DFT results

Task: estimate the DFT-r2SCAN result for Al substituting for Si at the Pt$_{2}$Si(001)/Si(001) interface (sheet concentration of 0.84×10¹⁴ atoms/cm²) (remark: an idealized interface; this method failed its lab check).
Answer: electron barrier change due to interface doping, Φ$_{Bn}$(doped) − Φ$_{Bn}$(clean) 0.09 eV